Task: estimate the r²SCAN result for SrNiPdGa (space group R3m).
Answer: interband ε2 (3 eV) 6.5 and interband ε2 (5 eV) 3.6

Q: What does r²SCAN give for Pr3Ni4Ge4 (space group Immm)?
A: The interband ε2 (0.5 eV) is 78, the interband ε2 (0.75 eV) is 54, the interband ε2 (1 eV) is 34, the interband ε2 (1.25 eV) is 27, the interband ε2 (1.5 eV) is 21 and the interband ε2 (2 eV) is 13.

Q: What does r²SCAN give for BaAu2Sn4 (space group P42/mnm)?
A: The interband ε2 (0.5 eV) is 83, the interband ε2 (0.75 eV) is 58, the interband ε2 (1 eV) is 53, the interband ε2 (1.25 eV) is 37, the interband ε2 (1.5 eV) is 38 and the interband ε2 (2 eV) is 27.

Task: estimate the r²SCAN result for ordered Ta0.2Nb0.8Mn (space group P4/mmm).
Answer: interband ε2 (0.5 eV) 4.5, interband ε2 (0.75 eV) 2.9, interband ε2 (1 eV) 13, interband ε2 (1.25 eV) 25, interband ε2 (1.5 eV) 35 and interband ε2 (2 eV) 46

Q: What does r²SCAN give for Mg8In3 (space group C2/m)?
A: The interband ε2 (0.5 eV) is 124, the interband ε2 (0.75 eV) is 75, the interband ε2 (1 eV) is 56, the interband ε2 (1.25 eV) is 41, the interband ε2 (1.5 eV) is 39 and the interband ε2 (2 eV) is 17.

Task: estimate the r²SCAN result for SrIr6SiAs3 (space group P-6m2).
Answer: interband ε2 (0.5 eV) 60, interband ε2 (0.75 eV) 35, interband ε2 (1 eV) 24, interband ε2 (1.25 eV) 14, interband ε2 (1.5 eV) 14 and interband ε2 (2 eV) 18

Q: What does r²SCAN give for Sc4PdInAl2 (space group R-3m)?
A: The interband ε2 (0.5 eV) is 36, the interband ε2 (0.75 eV) is 30, the interband ε2 (1 eV) is 29, the interband ε2 (1.25 eV) is 23, the interband ε2 (1.5 eV) is 22 and the interband ε2 (2 eV) is 17.

Q: What does r²SCAN give for BaAu4Ge12 (space group Im-3)?
A: The interband ε2 (3 eV) is 20 and the interband ε2 (5 eV) is 7.3.

Q: What does r²SCAN give for YbHgSn (space group P63mc)?
A: The interband ε2 (0.5 eV) is 29, the interband ε2 (0.75 eV) is 31, the interband ε2 (1 eV) is 19, the interband ε2 (1.25 eV) is 25, the interband ε2 (1.5 eV) is 21 and the interband ε2 (2 eV) is 27.

Q: What does r²SCAN give for Hf3Zr2Bi2 (space group C2/m)?
A: The interband ε2 (3 eV) is 16 and the interband ε2 (5 eV) is 11.

Q: What does r²SCAN give for La3GaGe (space group Pmmn)?
A: The interband ε2 (0.5 eV) is 60, the interband ε2 (0.75 eV) is 44, the interband ε2 (1 eV) is 31, the interband ε2 (1.25 eV) is 27, the interband ε2 (1.5 eV) is 22 and the interband ε2 (2 eV) is 17.

Task: estimate the r²SCAN result for La2Ni4SnAs3 (space group P-4m2).
Answer: interband ε2 (3 eV) 9.7 and interband ε2 (5 eV) 7.9